{"formula": "GdCo2Si2", "sg": "I4/mmm", "xc": "r²SCAN", "volume of the conventional unit cell [Å³]": 146.4, "number of atoms in the cell": 10}
{"formula": "Fe6 Ni1 Pt1", "sg": "P-6m2, no. 187", "xc": "PET-OMat-S (machine-learned potential)", "unit cell volume (Z = 1) [Å³]": 93.72}
{"formula": "Au1 Ce1 Li1 Mg1", "sg": "P4/nmm, no. 129", "xc": "r²SCAN", "cell volume V (Z = 2) [Å³]": 186.6, "volume per atom [Å³]": 23.33}
{"formula": "Cr1 Nb1 O3", "sg": "R-3c, no. 167", "xc": "PET-OMat-S (machine-learned potential)", "unit-cell volume (hexagonal axes, 30 atoms) [Å³]": 363.6}
{"formula": "Ni4 Pd4 Te1", "sg": "I4/mmm, no. 139", "xc": "r²SCAN", "unit cell volume [Å³]": 250.7, "number of atoms in the cell": 18, "volume per atom [Å³]": 13.93}
{"formula": "Ga3 In1 S1 Se3", "sg": "P3m1, no. 156", "xc": "LDA", "cell volume (8 atoms) [Å³]": 191.7}
{"formula": "chernovite (yttrium arsenate)", "xc": "SevenNet-l3i5 (machine-learned potential)", "volume of the unit cell (Z = 4) [Å³]": 327.5}
{"formula": "Ga1 In5 Se3 Te3", "sg": "Cm, no. 8", "xc": "PET-OMat-S+D3(BJ) (machine-learned potential)", "volume of the conventional unit cell [Å³]": 754.7, "number of formula units Z": 2}
{"formula": "O8 Si1 W1 Y2", "sg": "I-4, no. 82", "xc": "MACE-MPA-0 (machine-learned potential)", "volume of the unit cell [Å³]": 290.2, "number of formula units Z": 2, "volume per atom [Å³]": 12.09}
{"formula": "LaMnCoP2", "sg": "I-4m2", "xc": "PBEsol", "volume of the conventional unit cell [Å³]": 154.4, "number of atoms in the cell": 10}
{"formula": "As4 Cs4 Ga1 V1", "sg": "I222, no. 23", "xc": "PBEsol", "volume of the unit cell (20 atoms) [Å³]": 695.2}
{"formula": "Al1 Ga7 Se6 Te2", "sg": "P3m1, no. 156", "xc": "r2SCAN+D3(BJ)", "unit cell volume [Å³]": 414.8, "number of formula units Z": 1}
{"formula": "Bi1 Cu1 S2", "sg": "I-42d, no. 122", "xc": "PET-MAD-S 1.6+D3(BJ) (machine-learned potential)", "cell volume V [Å³]": 378.1, "number of formula units Z": 4}
{"formula": "Al2Ru", "sg": "P-3m1", "xc": "PBEsol", "cell volume V (3 atoms) [Å³]": 44.13}
{"formula": "Ga2 Ir1 Lu1 Ru1", "sg": "I-4m2, no. 119", "xc": "PBEsol", "cell volume V (10 atoms) [Å³]": 171.6}
{"formula": "CuPt-ordered Ga2AsSb", "sg": "R3m", "xc": "OFR2", "cell volume V (hexagonal axes, 12 atoms) [Å³]": 303.5}
{"formula": "Ir5 Pd1", "sg": "Cmmm, no. 65", "xc": "SevenNet-l3i5 (machine-learned potential)", "cell volume V [Å³]": 176.3, "number of atoms in the cell": 12}
{"formula": "Cs2Te", "sg": "Pnma", "xc": "r2SCAN+rVV10", "volume of the conventional unit cell [Å³]": 583.0, "number of formula units Z": 4}
{"formula": "Cd3HgSSe3", "sg": "Amm2", "xc": "MACE-MPA-0 (machine-learned potential)", "cell volume [Å³]": 471.4, "number of formula units Z": 2}
{"formula": "KCuO2", "sg": "Pnma", "xc": "r2SCAN+U", "conventional cell volume [Å³]": 280.3, "number of formula units Z": 4}
{"formula": "Cu1 N1 Sr2 Zn1", "sg": "P4/mmm, no. 123", "xc": "r²SCAN", "cell volume V (Z = 1) [Å³]": 108.7}
{"formula": "Ti", "sg": "Fm-3m", "xc": "PBEsol", "unit cell volume (4 atoms) [Å³]": 66.59}
{"formula": "I4 Li1 Y1", "sg": "P2/m, no. 10", "xc": "PET-OMat-S+D3(BJ) (machine-learned potential)", "unit cell volume [Å³]": 215.3, "number of formula units Z": 1}
{"formula": "Ag2 La3 Sn1", "sg": "Cmmm, no. 65", "xc": "r²SCAN", "volume of the unit cell [Å³]": 347.6, "number of atoms in the cell": 12}